hexagonal RuMoP (P-62m) / MACE-MPA-0 (machine-learned potential) (remark: doubtful: it relaxed to a cell whose proportions differ from the given one's by over 8%) / volume of the unit cell (9 atoms) 121.9 Å³ / volume per atom 13.54 Å³
Rb2CuTaS4 (Fddd) / HSEsol / unit cell volume (64 atoms) 1784 Å³
HfMoC (P3m1) / PET-OMAD-S (machine-learned potential) / volume of the unit cell 41.31 Å³ / number of atoms in the cell 3 / volume per atom 13.77 Å³
rhombohedral MgIrAs2 (R3m) / PET-OMAD-S (machine-learned potential) / unit-cell volume (hexagonal axes) 278.0 Å³ / number of formula units Z 3 / volume per atom 23.17 Å³
tetragonal GdCo2SnGe (I4mm) / PBE / cell volume (10 atoms) 179.3 Å³
tetragonal TiIrAgAl6 (P4mm) / r2SCAN / cell volume 165.2 Å³ / number of formula units Z 1
cubic WAu (Pm-3m) / PBE / unit cell volume 33.75 Å³ / number of atoms in the cell 2
tetragonal CuInSi (I4mm) / LDA / volume of the conventional unit cell (Z = 2) 98.22 Å³
tetragonal CaWSe4 (I4_1/a) / r2SCAN / cell volume (24 atoms) 677.2 Å³ / volume per atom 28.22 Å³
BSe (F-43m) / rev-vdW-DF2 / unit-cell volume 123.2 Å³ / number of atoms in the cell 8
monoclinic HfTa2Mo3C6 (Pm) / PET-OMat-S (machine-learned potential) / volume of the conventional unit cell 132.4 Å³ / number of formula units Z 1 / volume per atom 11.03 Å³
cubic Sr2RhTiO6 (Fm-3m) / r2SCAN / volume of the unit cell (40 atoms) 478.0 Å³ / volume per atom 11.95 Å³
monoclinic Mg3Zn2O5 (C2/m) / r2SCAN / conventional cell volume 189.4 Å³ / number of formula units Z 2
trigonal PdTeSe (P3m1) / PET-OMat-S (machine-learned potential) / cell volume V (Z = 1) 68.37 Å³
tetragonal Cr2Pu3N6 (I4/mmm) / r2SCAN / unit cell volume (22 atoms) 268.6 Å³
monoclinic CoPt2NiV4 (Pm) / LDA (remark: doubtful) / unit cell volume 99.76 Å³ / number of atoms in the cell 8